Calculations on Ta2Nb2Fe in I4/mmm with PBEsol+DMFT yield a Sommerfeld parameter γ of 15.155 mJ/(mol K²).
With DFT-r2SCAN, we obtain for SrPdZn2 in R-3m a hull distance of 17 meV atom⁻¹, a crystal binding energy relative to isolated atoms of 2.68 eV atom⁻¹, an electronic density of states at the Fermi level N(EF) of 0.45 per eV per atom, a bare electronic specific heat coefficient γ of 4.24 mJ/(mol K²) and a calculated density of 6.05 g/cm3.
Calculations on hexagonal Sr3RuN3 in P63/m with DFT-r2SCAN yield a hull distance of 0.0 meV atom⁻¹, a crystal binding energy relative to isolated atoms of 4.44 eV atom⁻¹, an electronic density of states at the Fermi level N(EF) of 0.18 per eV per atom, a bare electronic specific heat coefficient γ of 3.01 mJ/(mol K²) and a calculated density of 4.88 g/cm3.
Calculations on monoclinic BaVF7 in P21/m with DFT-r2SCAN yield a CV at 50 K of 51.3 J/(mol K), a CV at 100 K of 92.7 J/(mol K), a CV at 200 K of 152.1 J/(mol K), a CV at 298 K of 182.7 J/(mol K), a CV at 600 K of 212.4 J/(mol K) and a CV at 1000 K of 219.6 J/(mol K).
With DFT-r2SCAN, we obtain for HoWB4 in Pbam a CV at 50 K of 13.2 J/(mol K), a CV at 100 K of 36.0 J/(mol K), a CV at 200 K of 70.8 J/(mol K), a CV at 298 K of 97.8 J/(mol K), a CV at 600 K of 132.0 J/(mol K) and a CV at 1000 K of 142.8 J/(mol K).
With r2SCAN, harmonic, we obtain for LiPd7As2 in I4/mmm a band-edge frequency ratio f_upper/f_lower of the first phononic bandgap calculated with r2SCAN (1 if no gap exists) of 1.12, a DFT-r2SCAN zero point energy of 28.9 meV atom⁻¹ and a DFT (r2SCAN) vibrational entropy at T = 298 K of 359 J/(mol K).
With a learned potential, harmonic, on a structure that the potential relaxed and DFT didn't, we obtain for triclinic GeN2S2O8F6 in P-1 an upper-to-lower edge frequency ratio of the lowest phonon band gap (machine-learning potential, 1 if no gap) of 1.09, a zero-point vibrational energy (ZPVE) from a machine-learning interatomic potential of 88.2 meV atom⁻¹ and a vibrational entropy at 298 K from a machine-learning potential of 443 J/(mol K).
With DFT-r2SCAN, we obtain for orthorhombic Fe5Pd6Cu in Immm a hull distance of 19 meV atom⁻¹, a crystal binding energy relative to isolated atoms of 4.44 eV atom⁻¹, an electronic density of states at the Fermi level N(EF) of 0.48 per eV per atom, a bare electronic specific heat coefficient γ of 13.6 mJ/(mol K²) and a calculated density of 9.94 g/cm3.
With DFT-r2SCAN, we obtain for hexagonal ZrNi3Ga2 in P63/mmc a hull distance of 1 meV atom⁻¹, a crystal binding energy relative to isolated atoms of 4.76 eV atom⁻¹, an electronic density of states at the Fermi level N(EF) of 0.52 per eV per atom, a bare electronic specific heat coefficient γ of 7.38 mJ/(mol K²) and a calculated density of 8.30 g/cm3.
Calculations on orthorhombic Tb3Cu4Si4 in Immm with DFT-r2SCAN yield a hull distance of 13 meV atom⁻¹, an electronic density of states at the Fermi level N(EF) of 0.20 per eV per atom, a bare electronic specific heat coefficient γ of 5.2 mJ/(mol K²) and a calculated density of 7.58 g/cm3.
Calculations on Y5SnS4 in I4/m with DFT-r2SCAN yield a hull distance of 49 meV atom⁻¹, a crystal binding energy relative to isolated atoms of 5.53 eV atom⁻¹, an electronic density of states at the Fermi level N(EF) of 0.35 per eV per atom, a bare electronic specific heat coefficient γ of 8.3 mJ/(mol K²), a calculated density of 4.99 g/cm3 and a formation energy with SOC of -1.959 eV atom⁻¹.
Calculations on orthorhombic La2PtCu3 in Fmmm with DFT-r2SCAN yield a hull distance of 26 meV atom⁻¹, a crystal binding energy relative to isolated atoms of 4.71 eV atom⁻¹, an electronic density of states at the Fermi level N(EF) of 0.78 per eV per atom, a bare electronic specific heat coefficient γ of 11.10 mJ/(mol K²), a calculated density of 8.71 g/cm3 and a formation energy with SOC of -0.501 eV atom⁻¹.
Calculations on tetragonal FeCo3Ga2 in P4/mmm with DFT-r2SCAN yield a S_vib(50 K) of 7.2 J/(mol K), a S_vib(100 K) of 40.2 J/(mol K), a S_vib(200 K) of 111.6 J/(mol K), a S_vib(298 K) of 163.8 J/(mol K), a S_vib(600 K) of 264.0 J/(mol K) and a S_vib(1000 K) of 339.6 J/(mol K).
With DFT-r2SCAN, we obtain for hexagonal PdPtSn in P63/mmc a hull distance of 43 meV atom⁻¹, a crystal binding energy relative to isolated atoms of 4.83 eV atom⁻¹, an electronic density of states at the Fermi level N(EF) of 0.42 per eV per atom, a bare electronic specific heat coefficient γ of 2.97 mJ/(mol K²), a calculated density of 13.65 g/cm3 and a formation energy with SOC of -0.449 eV atom⁻¹.
Calculations on tetragonal Sn5As4S in I4/mmm with DFT-r2SCAN yield a hull distance of 52 meV atom⁻¹, a crystal binding energy relative to isolated atoms of 3.18 eV atom⁻¹, an electronic density of states at the Fermi level N(EF) of 0.39 per eV per atom, a bare electronic specific heat coefficient γ of 9.2 mJ/(mol K²), a calculated density of 6.44 g/cm3 and a formation energy with SOC of -0.101 eV atom⁻¹.
With r2SCAN+rVV10, we obtain for monoclinic silver antimony selenide (AgSbSe2) in Cm a hull distance of 32 meV atom⁻¹, a crystal binding energy relative to isolated atoms of 3.04 eV atom⁻¹, an electronic density of states at the Fermi level N(EF) of 0.02 per eV per atom, a bare electronic specific heat coefficient γ of 0.20 mJ/(mol K²), a calculated density of 6.59 g/cm3 and a formation energy with SOC of -0.194 eV atom⁻¹. In experiments on AgSbSe2 (Fm-3m), the formation enthalpy is -91 kJ/mol (298 K, EMF). In experiments on AgSbSe2 (halite, Fm-3m), the density is 6.6 g/cm³.